{"compound": "In1 P5", "space_group": "Pmc2_1, #26", "system": "hole carriers", "method": "HSE06 + spin-orbit coupling", "peak thermoelectric power factor per relaxation time at 300 K for a thermopower magnitude of 100 μV/K or more [×10¹⁰ W/(m K² s)]": 7.6}
{"compound": "As1 Cu3 O4", "space_group": "P-43m, #215", "system": "hole carriers", "method": "HSE06 + spin-orbit coupling", "maximum power factor per unit relaxation time (PF/τ) at 300 K [×10¹⁰ W/(m K² s)]": 19, "maximum power factor per unit relaxation time (PF/τ) at 600 K [×10¹⁰ W/(m K² s)]": 32, "maximum power factor per unit relaxation time (PF/τ) at 900 K [×10¹⁰ W/(m K² s)]": 33}
{"compound": "tantalum arsenide", "space_group": "I4_1md, #109", "system": "hole carriers", "method": "r2SCAN + spin-orbit coupling", "remark": "The undoped crystal's own electrons and holes change the coefficient by 10 μV/K or more up to 10²⁰ per cm³ at 300 K, up to 10²⁰ at 600 K and up to 10²¹ at 900 K, and the second set's often at heavier doping and lower temperature too. Those values, of which some even have their sign reversed, hang on the overlap, and on giving electrons and holes the same relaxation time. r2SCAN can close a real gap. HSE06 gives these bands no gap", "maximum power factor per unit relaxation time (PF/τ) at 300 K [×10¹⁰ W/(m K² s)]": 9.4, "maximum power factor per unit relaxation time (PF/τ) at 600 K [×10¹⁰ W/(m K² s)]": 22, "maximum power factor per unit relaxation time (PF/τ) at 900 K [×10¹⁰ W/(m K² s)]": 34}
{"compound": "As1 Co1 O4", "space_group": "I4_1md, #109", "system": "mobile electrons", "method": "r2SCAN+U + spin-orbit coupling", "peak thermoelectric power factor per relaxation time at 300 K for a thermopower magnitude of 100 μV/K or more [×10¹⁰ W/(m K² s)]": 19}
{"compound": "TlSe-type thallium indium diselenide", "system": "mobile electrons", "method": "HSE06 + spin-orbit coupling", "peak thermoelectric power factor per relaxation time at 300 K for a thermopower magnitude of 100 μV/K or more [×10¹⁰ W/(m K² s)]": 2.8, "peak thermoelectric power factor per relaxation time at 600 K for a thermopower magnitude of 100 μV/K or more [×10¹⁰ W/(m K² s)]": 11}
{"compound": "SnTeSe4", "space_group": "P2/m", "system": "electrons", "method": "HSE06 + spin-orbit coupling", "peak thermoelectric power factor per relaxation time at 300 K for a thermopower magnitude of 100 μV/K or more [×10¹⁰ W/(m K² s)]": 2.5, "peak thermoelectric power factor per relaxation time at 600 K for a thermopower magnitude of 100 μV/K or more [×10¹⁰ W/(m K² s)]": 7.4, "peak thermoelectric power factor per relaxation time at 900 K for a thermopower magnitude of 100 μV/K or more [×10¹⁰ W/(m K² s)]": 19}
{"compound": "ordered Mg0.25Hg0.75Te", "space_group": "P-43m, #215", "system": "hole carriers", "method": "r2SCAN + spin-orbit coupling", "remark": "The undoped crystal's own electrons and holes change the coefficient by 10 μV/K or more up to 10¹⁸ per cm³ at 300 K, up to 10¹⁹ at 600 K and up to 10¹⁹ at 900 K, and the second set's often at heavier doping and lower temperature too. Those values, of which some even have their sign reversed, hang on the gap, and on giving electrons and holes the same relaxation time. r2SCAN usually makes a gap too narrow. HSE06 gives these bands a gap of 0.48 eV", "peak thermoelectric power factor per relaxation time at 900 K for a thermopower magnitude of 100 μV/K or more [×10¹⁰ W/(m K² s)]": 31}
{"compound": "Nb2S9", "space_group": "P-1", "system": "electrons", "method": "HSE06 + spin-orbit coupling", "maximum power factor per unit relaxation time (PF/τ) at 300 K [×10¹⁰ W/(m K² s)]": 11}
{"compound": "Au1 N2 Te1", "space_group": "P-1, #2", "system": "hole carriers", "method": "r2SCAN + spin-orbit coupling", "remark": "The undoped crystal's own electrons and holes change the coefficient by 10 μV/K or more up to 10¹⁸ per cm³ at 600 K and up to 10¹⁹ at 900 K, and the second set's often at heavier doping and lower temperature too. Those values hang on the gap, and on giving electrons and holes the same relaxation time. r2SCAN usually makes a gap too narrow. HSE06 gives these bands a gap of 1.13 eV", "maximum power factor per unit relaxation time (PF/τ) at 300 K [×10¹⁰ W/(m K² s)]": 6.6, "maximum power factor per unit relaxation time (PF/τ) at 600 K [×10¹⁰ W/(m K² s)]": 13, "maximum power factor per unit relaxation time (PF/τ) at 900 K [×10¹⁰ W/(m K² s)]": 19}
{"compound": "As4 Mg1 Sn2 Zn1", "space_group": "I-4, #82", "system": "mobile electrons", "method": "HSE06 + spin-orbit coupling", "maximum power factor per unit relaxation time (PF/τ) at 300 K [×10¹⁰ W/(m K² s)]": 3.5, "maximum power factor per unit relaxation time (PF/τ) at 600 K [×10¹⁰ W/(m K² s)]": 12, "maximum power factor per unit relaxation time (PF/τ) at 900 K [×10¹⁰ W/(m K² s)]": 26}
{"compound": "ordered Ba0.5Sr1.5Sn", "space_group": "Pmc2_1, #26", "system": "mobile electrons", "method": "r2SCAN + spin-orbit coupling", "remark": "The undoped crystal's own electrons and holes change the coefficient by 10 μV/K or more up to 10¹⁸ per cm³ at 600 K and up to 10¹⁹ at 900 K, and the second set's often at heavier doping and lower temperature too. Those values hang on the gap, and on giving electrons and holes the same relaxation time. r2SCAN usually makes a gap too narrow", "maximum power factor per unit relaxation time (PF/τ) at 300 K [×10¹⁰ W/(m K² s)]": 4.9, "maximum power factor per unit relaxation time (PF/τ) at 600 K [×10¹⁰ W/(m K² s)]": 14, "maximum power factor per unit relaxation time (PF/τ) at 900 K [×10¹⁰ W/(m K² s)]": 23}
{"compound": "Zn2SnGeAs4", "space_group": "I-4", "system": "electrons", "method": "r2SCAN + spin-orbit coupling", "remark": "The undoped crystal's own electrons and holes change the coefficient by 10 μV/K or more up to 10¹⁸ per cm³ at 900 K, and the second set's often at heavier doping and lower temperature too. Those values hang on the gap, and on giving electrons and holes the same relaxation time. r2SCAN usually makes a gap too narrow. HSE06 gives these bands a gap of 0.82 eV", "peak thermoelectric power factor per relaxation time at 300 K for a thermopower magnitude of 100 μV/K or more [×10¹⁰ W/(m K² s)]": 0.66}
{"compound": "B1 Bi1 S4 Sr1", "space_group": "C2/m, #12", "system": "mobile electrons", "method": "HSE06 + spin-orbit coupling", "maximum power factor per unit relaxation time (PF/τ) at 300 K [×10¹⁰ W/(m K² s)]": 22, "maximum power factor per unit relaxation time (PF/τ) at 600 K [×10¹⁰ W/(m K² s)]": 42, "maximum power factor per unit relaxation time (PF/τ) at 900 K [×10¹⁰ W/(m K² s)]": 63}
{"compound": "Mg4 N12 P6 Te1", "space_group": "I-43m, #217", "system": "mobile electrons", "method": "HSE06 + spin-orbit coupling", "peak thermoelectric power factor per relaxation time at 300 K for a thermopower magnitude of 100 μV/K or more [×10¹⁰ W/(m K² s)]": 6.4, "peak thermoelectric power factor per relaxation time at 600 K for a thermopower magnitude of 100 μV/K or more [×10¹⁰ W/(m K² s)]": 24}
{"compound": "Ge1 In2 Li2 S6", "space_group": "Cc, #9", "system": "mobile electrons", "method": "HSE06 + spin-orbit coupling", "maximum power factor per unit relaxation time (PF/τ) at 300 K [×10¹⁰ W/(m K² s)]": 2.7, "maximum power factor per unit relaxation time (PF/τ) at 600 K [×10¹⁰ W/(m K² s)]": 7.5, "maximum power factor per unit relaxation time (PF/τ) at 900 K [×10¹⁰ W/(m K² s)]": 13}
{"compound": "F8 Ge1 Sn2", "space_group": "C2/m, #12", "system": "mobile electrons", "method": "HSE06 + spin-orbit coupling", "maximum power factor per unit relaxation time (PF/τ) at 300 K [×10¹⁰ W/(m K² s)]": 26, "maximum power factor per unit relaxation time (PF/τ) at 600 K [×10¹⁰ W/(m K² s)]": 56, "maximum power factor per unit relaxation time (PF/τ) at 900 K [×10¹⁰ W/(m K² s)]": 72}
{"compound": "O7 Ta2 Zn2", "space_group": "C2/m, #12", "system": "mobile electrons", "method": "HSE06 + spin-orbit coupling", "maximum power factor per unit relaxation time (PF/τ) at 300 K [×10¹⁰ W/(m K² s)]": 5.3, "maximum power factor per unit relaxation time (PF/τ) at 600 K [×10¹⁰ W/(m K² s)]": 13, "maximum power factor per unit relaxation time (PF/τ) at 900 K [×10¹⁰ W/(m K² s)]": 19}
{"compound": "ZnIn2Se2S2", "space_group": "P1", "system": "holes", "method": "r2SCAN + spin-orbit coupling", "maximum power factor per unit relaxation time (PF/τ) at 300 K [×10¹⁰ W/(m K² s)]": 9.0, "maximum power factor per unit relaxation time (PF/τ) at 600 K [×10¹⁰ W/(m K² s)]": 31, "maximum power factor per unit relaxation time (PF/τ) at 900 K [×10¹⁰ W/(m K² s)]": 53}
{"compound": "beta-platinum dioxide", "system": "hole carriers", "method": "HSE06 + spin-orbit coupling", "maximum power factor per unit relaxation time (PF/τ) at 300 K [×10¹⁰ W/(m K² s)]": 30, "maximum power factor per unit relaxation time (PF/τ) at 600 K [×10¹⁰ W/(m K² s)]": 53, "maximum power factor per unit relaxation time (PF/τ) at 900 K [×10¹⁰ W/(m K² s)]": 63}
{"compound": "stannite-type CuZn2InSe4", "system": "hole carriers", "method": "r2SCAN + spin-orbit coupling", "remark": "The undoped crystal's own electrons and holes change the coefficient by 10 μV/K or more up to 10¹⁸ per cm³ at 600 K and up to 10¹⁹ at 900 K, and the second set's often at heavier doping and lower temperature too. Those values, of which some even have their sign reversed, hang on the gap, and on giving electrons and holes the same relaxation time. r2SCAN usually makes a gap too narrow. HSE06 gives these bands a gap of 1.37 eV", "peak thermoelectric power factor per relaxation time at 300 K for a thermopower magnitude of 100 μV/K or more [×10¹⁰ W/(m K² s)]": 13}
{"compound": "Sr5CaAl2O8F2", "space_group": "Fmm2", "system": "electrons", "method": "r2SCAN + spin-orbit coupling", "peak thermoelectric power factor per relaxation time at 300 K for a thermopower magnitude of 100 μV/K or more [×10¹⁰ W/(m K² s)]": 2.7, "peak thermoelectric power factor per relaxation time at 600 K for a thermopower magnitude of 100 μV/K or more [×10¹⁰ W/(m K² s)]": 7.8, "peak thermoelectric power factor per relaxation time at 900 K for a thermopower magnitude of 100 μV/K or more [×10¹⁰ W/(m K² s)]": 20}
{"compound": "rock salt cesium bromide", "system": "mobile electrons", "method": "HSE06 + spin-orbit coupling", "peak thermoelectric power factor per relaxation time at 900 K for a thermopower magnitude of 100 μV/K or more [×10¹⁰ W/(m K² s)]": 14}
{"compound": "Ag2 O2 Pd1", "space_group": "Immm, #71", "system": "hole carriers", "method": "HSE06 + spin-orbit coupling", "maximum power factor per unit relaxation time (PF/τ) at 300 K [×10¹⁰ W/(m K² s)]": 15, "maximum power factor per unit relaxation time (PF/τ) at 600 K [×10¹⁰ W/(m K² s)]": 42, "maximum power factor per unit relaxation time (PF/τ) at 900 K [×10¹⁰ W/(m K² s)]": 72}
{"compound": "Cu2 S2 Se1 Si1", "space_group": "Imm2, #44", "system": "hole carriers", "method": "r2SCAN + spin-orbit coupling", "remark": "The undoped crystal's own electrons and holes change the coefficient by 10 μV/K or more up to 10¹⁹ per cm³ at 600 K and up to 10²⁰ at 900 K, and the second set's often at heavier doping and lower temperature too. Those values, of which some even have their sign reversed, hang on the gap, and on giving electrons and holes the same relaxation time. r2SCAN usually makes a gap too narrow. HSE06 gives these bands a gap of 1.26 eV", "maximum power factor per unit relaxation time (PF/τ) at 300 K [×10¹⁰ W/(m K² s)]": 11, "maximum power factor per unit relaxation time (PF/τ) at 600 K [×10¹⁰ W/(m K² s)]": 20, "maximum power factor per unit relaxation time (PF/τ) at 900 K [×10¹⁰ W/(m K² s)]": 29}